Simulation summary

We ran DFT (r2SCAN) on Al3Pt2La5 (Cmcm) and found that its unit cell volume is 1088 Å³ and its number of formula units Z is 4.
When Lu10Li10O19 (C2) is calculated with DFT (r2SCAN), the unit-cell volume is 956.3 Å³ and the number of formula units Z is 2.